| Formula | Space group | Theory | Remark | Result |
|---|---|---|---|---|
| Co$_{2}$Mn$_{3}$S$_{8}$ | C2/m | r²SCAN | - | C$_{11}$ 156 GPa; C$_{12}$ 39.7 GPa; C$_{13}$ 23.1 GPa; C$_{22}$ 164 GPa; C$_{23}$ 24.3 GPa; C$_{33}$ 62.8 GPa |
| CaMn$_{2}$(P$_{2}$O$_{7}$)$_{2}$ | P1 | r²SCAN+U | - | C$_{11}$ 74.2 GPa; C$_{12}$ 27.2 GPa; C$_{13}$ 29.5 GPa; C$_{22}$ 159 GPa; C$_{23}$ 26.1 GPa; C$_{33}$ 73.3 GPa |
| Nb$_{3}$Fe$_{8}$Zn | R3m | r²SCAN | - | C$_{11}$ 285 GPa; C$_{12}$ 99.9 GPa; C$_{13}$ 85.6 GPa; C$_{33}$ 302 GPa; C$_{44}$ 86.9 GPa; C$_{14}$ -19.0 GPa |
| MoPd$_{5}$ | Cmmm | r²SCAN | - | C$_{44}$ 97.2 GPa; C$_{55}$ 115 GPa; C$_{66}$ 102 GPa |
| tetragonal BaC2 | I4/mmm | r²SCAN | elastically unstable | C$_{11}$ 71.6 GPa; C$_{12}$ 31.3 GPa; C$_{13}$ 14.8 GPa; C$_{33}$ 141 GPa; C$_{44}$ -4.1 GPa; C$_{66}$ 33.1 GPa |
| CaPd$_{3}$Bi$_{2}$ | C2/m | r²SCAN | - | C$_{11}$ 112 GPa; C$_{12}$ 55.3 GPa; C$_{13}$ 70.5 GPa; C$_{22}$ 111 GPa; C$_{23}$ 50.3 GPa; C$_{33}$ 109 GPa |
| Fe$_{4}$GaAl$_{3}$ | Pmmm | r²SCAN | - | C$_{44}$ 170 GPa; C$_{55}$ 93.7 GPa; C$_{66}$ 93.7 GPa |
| La$_{4}$Pd$_{10}$In$_{21}$ | C2/m | r²SCAN | - | C$_{11}$ 137 GPa; C$_{12}$ 54.1 GPa; C$_{13}$ 54.7 GPa; C$_{22}$ 143 GPa; C$_{23}$ 80.4 GPa; C$_{33}$ 131 GPa |
| C$_{14}$H$_{14}$CuN$_{4}$O$_{6}$ | P$\bar{1}$ | r²SCAN+rVV10 | - | C$_{11}$ 23.8 GPa; C$_{12}$ 8.6 GPa; C$_{13}$ 8.5 GPa; C$_{22}$ 81.2 GPa; C$_{23}$ 13.2 GPa; C$_{33}$ 23.5 GPa |
| Mg$_{2}$RhSi | P6$_{3}$/mmc | r²SCAN | - | C$_{11}$ 235 GPa; C$_{12}$ 105 GPa; C$_{13}$ 42.3 GPa; C$_{33}$ 125 GPa; C$_{44}$ 69.7 GPa |
| Ba$_{2}$B$_{2}$O$_{5}$ | P$\bar{1}$ | r²SCAN | - | C$_{45}$ 6.4 GPa; C$_{46}$ 6.1 GPa; C$_{56}$ 4.4 GPa |
| LaHf$_{2}$Sn | Cmcm | r²SCAN | - | C$_{44}$ 40.3 GPa; C$_{55}$ 81.1 GPa; C$_{66}$ 41.3 GPa |